Calculated properties

Compound, Space group, System, Theory, Calculated smallest direct gap [eV]
Pb5SeTe4, C2/m, "+3% biaxial strain in the (010) plane, other dimensions held", GGA-PBEsol, 0.648
Sr2STe, P4/nmm, -, DD-r2SCANH, 3.446
AlBN2, "R3m, No. 160", +0.8% uniaxial strain along [0001], M11, 10.70
BaBiPO6, "P312, No. 149", -, DD-RSH-CAM, 4.391